Computed values

At the CHGNet 0.3.0 (machine-learned potential) level, PtRb₂S₂ (space group Immm, no. 71) shows a cell volume of 275.9 Å³ and a number of atoms in the cell of 10.

According to SCAN, tiemannite (HgSe) has a volume of the unit cell of 232.9 Å³ and a number of atoms in the cell of 8.

According to r2SCAN meta-GGA, rhombohedral N₃Na has a unit cell volume (hexagonal axes, 12 atoms) of 172.2 Å³.

According to r2SCAN+D4, As4SeS2 (space group R-3m) has a unit cell volume (hexagonal axes) of 462.8 Å³ and a number of atoms in the cell of 21.

At the PET-OMat-S (machine-learned potential) level, BaCu4As2 (space group R-3m) shows a unit cell volume (hexagonal axes, 21 atoms) of 381.7 Å³ and a volume per atom of 18.18 Å³.

At the SevenNet-0 (machine-learned potential) level, Ag₈CuSb₃ (space group P3m1, no. 156) shows a unit cell volume of 248.9 Å³, a number of atoms in the cell of 12 and a volume per atom of 20.74 Å³.

According to r2SCAN meta-GGA, ordered Sn₀.₅Ge₀.₅Se (space group C2/m, no. 12) has a unit cell volume (8 atoms) of 197.1 Å³ and a volume per atom of 24.63 Å³.

According to r2SCAN meta-GGA, Cd2Zn2PbGeO8 (space group Pmm2) has a unit-cell volume of 176.1 Å³ and a number of atoms in the cell of 14.

According to r2SCAN meta-GGA, CNbRuW (space group P6̄m2, no. 187) has a volume of the unit cell of 106.6 Å³ and a number of formula units Z of 2.

According to GAM, ordered LaP₀.₅Sb₀.₅ (space group R3̄m, no. 166) has a volume of the conventional unit cell (hexagonal axes) of 386.1 Å³ and a number of atoms in the cell of 12.

According to PET-OMat-S (machine-learned potential), Al₆Co₅Ni (space group Cmmm, no. 65) has a unit cell volume (24 atoms) of 280.4 Å³ and a volume per atom of 11.68 Å³.

According to r2SCAN+rVV10, (XeF2)(TeF6) (space group R-3) has a unit cell volume (hexagonal axes, Z = 3) of 559.5 Å³.

At the DFT (PBEsol) level, Ge₂Ni₄Si₂Ti₃ (space group Immm, no. 71) shows a volume of the unit cell (Z = 2) of 287.5 Å³ and a volume per atom of 13.07 Å³.

At the AM05 level, AgCoLa₂Mg (space group P4/mmm, no. 123) shows a conventional cell volume of 127.7 Å³, a number of formula units Z of 1 and a volume per atom of 25.55 Å³.

At the r2SCAN+rVV10 level, AlGe₅Ni₄Rh₂ (space group I4/mmm, no. 139) shows a cell volume (24 atoms) of 306.6 Å³.

At the DFT (PBEsol) level, Hf₃O₈Sn (space group Cmmm, no. 65) shows a cell volume (24 atoms) of 258.4 Å³.

At the r2SCAN+D3(BJ) level, CH₃SiNO (space group Pnma, no. 62) shows a unit-cell volume of 340.3 Å³ and a number of atoms in the cell of 28.

According to HSE06 hybrid DFT, N₂Sc₃Sn₂Ti (space group P3m1, no. 156) has a unit cell volume of 128.5 Å³ and a number of formula units Z of 1.

According to r2SCAN meta-GGA, Cu₇Mn (space group C2/m, no. 12) has a unit cell volume (16 atoms) of 189.6 Å³.

At the DFT (PBEsol) level, rock-salt NZr (space group Fm3̄m, no. 225) shows a cell volume (Z = 4) of 93.82 Å³.

According to DFT (PBEsol), LaO₃Y (space group P3̄m1, no. 164) has a unit cell volume of 146.0 Å³ and a number of atoms in the cell of 10.

At the r2SCAN meta-GGA level, Al₂Cu₂NiRhZr₂ (space group P4̄m2, no. 115) shows a unit cell volume of 119.6 Å³ and a number of formula units Z of 1.

At the r2SCAN+rVV10 level, CeK₂S₃ (space group C2/m, no. 12) shows a volume of the unit cell (24 atoms) of 663.8 Å³ and a volume per atom of 27.66 Å³.

According to DFT (PBEsol), BaO₆SrZr₂ (space group P4/mmm, no. 123) has a unit cell volume of 143.4 Å³ and a number of formula units Z of 1.